Calculated properties

crystal; space group; functional; result
NdNaS2; R-3m, #166; PET-OMat-S (machine-learned potential); unit-cell volume (hexagonal axes, 12 atoms) 297.3 Å³
SnHfO4; R-3m, #166; DFT-PBE; "unit-cell volume (hexagonal axes) 201.7 Å³; number of formula units Z 3"
B2 TiAu; Pm-3m; DFT-PBE; unit-cell volume (2 atoms) 35.04 Å³
ordered Hf0.2Ti0.8N; I4/m, #87; DFT-r2SCAN; "unit-cell volume 199.9 Å³; number of atoms in the cell 20"